garnet phosphor {Lu12}[Al8](Al6Ga6)O48 activated with cerium by VASP (LDA) => host lattice constant 11.805 Å, emission transition energy 2.670 eV